Computed values

## Ac6MnSi2S14 (P3, trigonal)
r2SCAN+rVV10 results
magnetization M: 0.22 μB/atom

## Ce5AgSn3 (P63/mcm, hexagonal)
r2SCAN results
magnetization M: 0.78 μB/atom

## Fe6PdPt3Ni4 (P1)
PBEsol results
magnetization M: 1.45 μB/atom

## ScZrCu (C2/m, monoclinic)
r2SCAN results
magnetization M: 0.17 μB/atom

## β-magnesium molybdate (C2/m, monoclinic)
r2SCAN+rVV10 results
magnetization M: 0.00 μB/atom

## C16H28CuN2O2 (C2/c), -0.75% biaxial strain in the (100) plane
rVV10 results
magnetization M: 0.02 μB/atom

## PuAlB4 (Pbam, orthorhombic)
r2SCAN results
magnetization M: 0.00 μB/atom

## ZrCo2Si2 (I4/mmm, tetragonal)
PBEsol results
magnetization M: 0.00 μB/atom

## RuFe2ZnC (P4/mmm, tetragonal), uniaxial strain ∥ [001]: +3.6%
HSE06 results
remark: doubtful
magnetization M: 0.90 μB/atom

## ThIr3B (Pm-3m, cubic)
r2SCAN results
magnetization M: 0.00 μB/atom

## La21Mn8In7C12 (Fm-3m, cubic)
r2SCAN results
magnetization M: 0.00 μB/atom

## RbCr5S8 (C2/m, monoclinic), biaxial ε∥ = +0.5%, (001) plane
mTASK results
magnetization M: 1.07 μB/atom

## LiIn2PuBr6 (R-3, rhombohedral)
r2SCAN+rVV10 results
magnetization M: 0.50 μB/atom

## ScCrIr2Sb2 (Pmn21)
r2SCAN results
magnetization M: 0.00 μB/atom

## Nb3B2 (P4/mbm)
r2SCAN results
magnetization M: 0.00 μB/atom

## PrAgSb2 (P4/nmm), (101) surface, 8.0 Å film
PBEsol results
magnetization M: 0.54 μB/atom

## BaLa2Mn6Si6 (I4/mmm, tetragonal)
r2SCAN results
magnetization M: 0.00 μB/atom

## C2H7GdO8S (P-1)
r2SCAN+rVV10 results
magnetization M: 0.37 μB/atom

## SrCo6As4 (P-6m2, hexagonal)
r2SCAN results
magnetization M: 0.00 μB/atom

## LiNbO3-type FeScO3
r2SCAN+U results
magnetization M: 0.00 μB/atom

## silver metaborate (AgBO2) (Cc, monoclinic)
r2SCAN results
magnetization M: 0.00 μB/atom

## ScTi4Zn5 (P4/mmm, tetragonal)
r2SCAN results
magnetization M: 0.00 μB/atom

## Ti2NbZn (I4/mmm, tetragonal)
r2SCAN results
magnetization M: 0.17 μB/atom

## Ti2Cu3 (I4/mmm, tetragonal)
r2SCAN results
magnetization M: 0.00 μB/atom